{"compound": "In2AlPAs2", "space_group": "Pm", "system": "+2% uniaxial strain along [001]", "method": "PBEsol", "remark": "doubtful: the gap is so narrow that the bands may be inverted", "CBM effective mass [m_0]": 0.03}
{"compound": "Ac4N2O2BrCl", "space_group": "Cm", "method": "r2SCAN+D3(BJ)-ATM", "CBM effective mass [m_0]": 0.34}
{"compound": "K2ThS3", "space_group": "C2/m", "method": "r2SCAN+rVV10", "CBM effective mass [m_0]": 0.95}
{"compound": "CaMgBr4", "space_group": "P2/m", "method": "r2SCAN+rVV10", "CBM effective mass [m_0]": 0.40}
{"compound": "RbIn4I5", "space_group": "I4/m", "method": "r2SCAN+rVV10", "CBM effective mass [m_0]": 0.38}
{"compound": "cubic perovskite TlMnCl3", "space_group": "Pm-3m", "method": "r2SCAN+U+rVV10", "CBM effective mass [m_0]": 0.44}
{"compound": "Cs2KAgO2", "space_group": "Pnnm", "method": "r2SCAN+rVV10", "CBM effective mass [m_0]": 0.69}
{"compound": "LiCd2GaS4", "space_group": "I-42m", "method": "r2SCAN+D4", "CBM effective mass [m_0]": 0.23}